Calculated properties

According to DFT (r2SCAN), BaAl4 in I4/mmm has an energy of the highest-frequency phonon mode of 43 meV.
According to DFT (r2SCAN), LaNi in Cmcm has an energy of the highest-frequency phonon mode of 19 meV.
At the DFT (r2SCAN) level, NdPdGe2 in Cmcm shows an energy of the highest-frequency phonon mode of 31 meV.
According to DFT (r2SCAN), YTiNi in P4/nmm has an energy of the highest-frequency phonon mode of 35 meV.
According to DFT (r2SCAN), Nb2C (niobium subcarbide) in Pnma has an energy of the highest-frequency phonon mode of 83 meV.
According to DFT (r2SCAN), 1T-Nb2CS2 has an energy of the highest-frequency phonon mode of 74 meV.